Computed values

When electrons in BaZnV2O7 (P21/c) is calculated with HSE06 + spin-orbit coupling (remark: The electrons are so heavy that they may hop rather than move in bands, which the calculation assumes), the Seebeck coefficient at 300 K (doping 1e+18 per cm³) is -744 μV/K, the Seebeck coefficient at 300 K (doping 1e+19 per cm³) is -546 μV/K, the Seebeck coefficient at 300 K (doping 1e+20 per cm³) is -348 μV/K and the Seebeck coefficient at 300 K (doping 1e+21 per cm³) is -152 μV/K.
We ran r2SCAN + spin-orbit coupling on holes in brushite CaHPO₄·2H₂O (remark: The holes are so heavy that they may hop rather than move in bands, which the calculation assumes) and found that its Seebeck coefficient at 300 K (doping 1e+18 per cm³) is 790 μV/K, its Seebeck coefficient at 300 K (doping 1e+19 per cm³) is 592 μV/K, its Seebeck coefficient at 300 K (doping 1e+20 per cm³) is 394 μV/K and its Seebeck coefficient at 300 K (doping 1e+21 per cm³) is 196 μV/K.
When electrons in ZnIn₃AsTe₄ (P1) is calculated with r2SCAN + spin-orbit coupling, the Seebeck coefficient at 300 K (doping 1e+18 per cm³) is -206 μV/K, the Seebeck coefficient at 300 K (doping 1e+19 per cm³) is -70 μV/K and the Seebeck coefficient at 300 K (doping 1e+20 per cm³) is -56 μV/K.
We ran r2SCAN + spin-orbit coupling on electrons in CdZnTe2 (P-4m2) and found that its Seebeck coefficient at 300 K (doping 1e+18 per cm³) is -208 μV/K and its Seebeck coefficient at 300 K (doping 1e+19 per cm³) is -69 μV/K.
We ran r2SCAN + spin-orbit coupling on electrons in Ge(PO₄)F (Pnma) and found that its Seebeck coefficient at 300 K (doping 1e+18 per cm³) is -408 μV/K, its Seebeck coefficient at 300 K (doping 1e+19 per cm³) is -217 μV/K and its Seebeck coefficient at 300 K (doping 1e+20 per cm³) is -71 μV/K.
We ran r2SCAN + spin-orbit coupling on electrons in LiBiF6 (R-3) and found that its Seebeck coefficient at 300 K (doping 1e+18 per cm³) is -526 μV/K, its Seebeck coefficient at 300 K (doping 1e+19 per cm³) is -330 μV/K, its Seebeck coefficient at 300 K (doping 1e+20 per cm³) is -150 μV/K and its Seebeck coefficient at 300 K (doping 1e+21 per cm³) is -42 μV/K.
When electrons in CuBe₂GaTe₄ (I4̄2m) is calculated with r2SCAN + spin-orbit coupling (remark: The undoped crystal's own electrons and holes change the coefficient by 10 μV/K or more up to 10¹⁸ per cm³ at 900 K, and the second set's often at heavier doping and lower temperature too. Those values hang on the gap, and on giving electrons and holes the same relaxation time. r2SCAN usually makes a gap too narrow. HSE06 gives these bands a gap of 1.37 eV), the Seebeck coefficient at 300 K (doping 1e+18 per cm³) is -362 μV/K, the Seebeck coefficient at 300 K (doping 1e+19 per cm³) is -176 μV/K and the Seebeck coefficient at 300 K (doping 1e+20 per cm³) is -53 μV/K.
We ran r2SCAN + spin-orbit coupling on holes in orthorhombic ZnSb (Pbca) (remark: The undoped crystal's own electrons and holes change the coefficient by 10 μV/K or more up to 10¹⁹ per cm³ at 600 K and up to 10¹⁹ at 900 K, and the second set's often at heavier doping and lower temperature too. Those values, of which some even have their sign reversed, hang on the gap, and on giving electrons and holes the same relaxation time. r2SCAN usually makes a gap too narrow. HSE06 gives these bands a gap of 0.57 eV) and found that its Seebeck coefficient at 300 K (doping 1e+18 per cm³) is 363 μV/K, its Seebeck coefficient at 300 K (doping 1e+19 per cm³) is 178 μV/K and its Seebeck coefficient at 300 K (doping 1e+20 per cm³) is 55 μV/K.
When electrons in Ba4Zr3TiO12 (P4/mmm) is calculated with r2SCAN + spin-orbit coupling, the Seebeck coefficient at 300 K (doping 1e+18 per cm³) is -476 μV/K, the Seebeck coefficient at 300 K (doping 1e+19 per cm³) is -278 μV/K and the Seebeck coefficient at 300 K (doping 1e+20 per cm³) is -90 μV/K.
When holes in Cs₂NaSmCl₆ (Fm3̄m) is calculated with r2SCAN + spin-orbit coupling, the Seebeck coefficient at 300 K (doping 1e+18 per cm³) is 742 μV/K, the Seebeck coefficient at 300 K (doping 1e+19 per cm³) is 544 μV/K, the Seebeck coefficient at 300 K (doping 1e+20 per cm³) is 347 μV/K and the Seebeck coefficient at 300 K (doping 1e+21 per cm³) is 154 μV/K.
When electrons in Sn₂Te₅ (C2/m) is calculated with r2SCAN + spin-orbit coupling (remark: The undoped crystal's own electrons and holes change the coefficient by 10 μV/K or more up to 10¹⁸ per cm³ at 300 K, up to 10¹⁹ at 600 K and up to 10²⁰ at 900 K, and the second set's often at heavier doping and lower temperature too. Those values, of which some even have their sign reversed, hang on the gap, and on giving electrons and holes the same relaxation time. r2SCAN usually makes a gap too narrow. HSE06 gives these bands a gap of 0.32 eV), the Seebeck coefficient at 300 K (doping 1e+18 per cm³) is -239 μV/K, the Seebeck coefficient at 300 K (doping 1e+19 per cm³) is -119 μV/K, the Seebeck coefficient at 300 K (doping 1e+20 per cm³) is -81 μV/K and the Seebeck coefficient at 300 K (doping 1e+21 per cm³) is -58 μV/K.
We ran HSE06 + spin-orbit coupling on electrons in ScTiSbO₆ (P3̄1c) and found that its Seebeck coefficient at 300 K (doping 1e+18 per cm³) is -664 μV/K, its Seebeck coefficient at 300 K (doping 1e+19 per cm³) is -466 μV/K, its Seebeck coefficient at 300 K (doping 1e+20 per cm³) is -274 μV/K and its Seebeck coefficient at 300 K (doping 1e+21 per cm³) is -124 μV/K.